Q: What does r2SCAN give for KPt4Ge2 (Cmmm, orthorhombic)?
A: The magnetic moment per formula unit is 0.00 μB.